Calculated properties

BaAl4S7 [#31]
functional: r2SCANh
conventional cell volume: 550.8 Å³
number of atoms in the cell: 24
volume per atom: 22.95 Å³

rhodochrosite (manganous carbonate) [#167]
functional: PBE
conventional cell volume (hexagonal axes, Z = 6): 317.4 Å³

lead monoselenide (PbSe) [#194]
functional: GFN1-xTB (tight binding)
conventional cell volume (4 atoms): 129.7 Å³

titanium monoarsenide (TiAs) [#194]
functional: PET-OMat-S (machine-learned potential)
conventional cell volume (Z = 4): 139.6 Å³
volume per atom: 17.46 Å³